{"compound": "TiGeO4", "space_group": "#65", "method": "r2SCAN", "Fröhlich α (electrons)": 1.79, "stabilisation energy of the electron polaron [meV]": 153, "electron-polaron mass m_pol [mₑ]": 0.95, "hole–LO-phonon Fröhlich coupling αh": 2.81, "Eb (hole polaron) [meV]": 243, "m* (hole polaron) [mₑ]": 3.0}
{"compound": "CoAsO4", "space_group": "#12", "method": "r2SCAN+U+rVV10 and r2SCAN+U", "Fröhlich α (electrons)": 1.66, "stabilisation energy of the electron polaron [meV]": 120, "hole–LO-phonon Fröhlich coupling αh": 2.82, "Eb (hole polaron) [meV]": 214, "mean energy of the longitudinal polar phonons [meV]": 72}